Formula, Space group, System, Method, Remark, Result
LaScIn, P4/nmm, -, r²SCAN, -, DOS(E_F) 0.46 per eV per atom
KPbB5O9, P21/c, -, r²SCAN, -, effective mass of holes in the b direction 7.0 m0; hole effective mass at 12° from the a* axis 9.3 m0; hole eff. mass (12° from c) 16 m0
Sc3Ni4Zn2, C2/m, -, r2SCAN+rVV10, -, DOS near E_F (about ±0.2 eV) 0.535 states/eV per atom
Ba2Sr3Sb4(010) surface, P21/c, "outermost layer Ba, subsurface Sr, from the bulk band edges", HSE06, -, surface ionization potential (IP) 2.74 eV
monoclinic NaSbS2, C2/c, "interstitial Sb, in the growth that favours it most", r2SCAN with HSE06 band edges, further charges may be stable, "formation energy (charge +2, Fermi level at VBM) 1.76 eV; formation energy (charge +1, Fermi level at VBM) 1.85 eV; formation energy (charge 0, Fermi level at VBM) 2.31 eV; formation energy (charge -1, Fermi level at VBM) 3.01 eV"
NaLiLaYTe4, P2/m, -, PBEsol, -, bulk modulus B 32 GPa
Ba2AgScO4, P4/mmm, 300 K, r²SCAN, -, lattice component of thermal conductivity (κ_l) 3.4 W/(m·K); phonon thermal conductivity of the isotopically pure crystal 3.4 W/(m·K); lattice thermal conductivity at a crystallite size of 100 nm 2.6 W/(m·K); lattice thermal diffusivity (D_lat) 1.7 mm²/s; constant-volume volumetric heat capacity ρc_v 1.99 MJ/(m³ K); heat-capacity-weighted anharmonic linewidth (% of frequency) 4.7
Co3GaC, Pm-3m, -, r²SCAN, -, J_s 0.65 T; spin polarization at the Fermi level -2 %
La2Mn3ZnGe4, P-4m2, -, SevenNet-l3i5 (machine-learned potential), -, elastic constant C44 37.26 GPa; Poisson's ratio ν_H in the Hill approximation 0.298; v_L (polycrystal) 4.034 km s⁻¹; polycrystalline transverse sound velocity 2.162 km s⁻¹; θ_D from elastic constants 269.7 K
Mn3Fe3Pt2Ni2, P4mm, 6 GPa, r²SCAN, -, net magnetic moment μ 2.12 Bohr magnetons per atom
SrRu2Sn2, I4/mmm, -, LDA, without LO-TO splitting, highest Γ-point phonon frequency 250 cm^-1
CdBeBr4, P-42c, -, r2SCAN+rVV10, -, m_e* in the ab plane 0.34 m0; electron effective mass along c 0.32 m0
Ni20Zn3B6, Fm-3m, -, r²SCAN, -, bulk modulus B 233 GPa
LaRh2GeSi, I4mm, -, r²SCAN, -, calculated band gap 0.00 eV
thorium tritelluride, P21/m, conduction-band electrons, r2SCAN + spin-orbit coupling, "The undoped crystal's own electrons and holes change the coefficient by 10 μV/K or more up to 10¹⁸ per cm³ at 600 K and up to 10¹⁹ at 900 K, and the second set's often at heavier doping and lower temperature too. Those values hang on the gap, and on giving electrons and holes the same relaxation time. r2SCAN usually makes a gap too narrow", maximum PF/τ at 300 K 25 ×10¹⁰ W/(m K² s); maximum PF/τ at 600 K 60 ×10¹⁰ W/(m K² s); maximum PF/τ at 900 K 99 ×10¹⁰ W/(m K² s)
Cu2HfTe2Se, C2/m, "tellurium vacancy (V_Te), Wyckoff position 4i (0.42, 0, 0.63), at the chemical potential limit that most favours the defect", r2SCAN with HSE06 band edges, -, "formation energy (charge +2, Fermi level at VBM) 2.44 eV; formation energy (charge +1, Fermi level at VBM) 2.77 eV; formation energy (charge 0, Fermi level at VBM) 2.75 eV; formation energy (charge -1, Fermi level at VBM) 3.95 eV"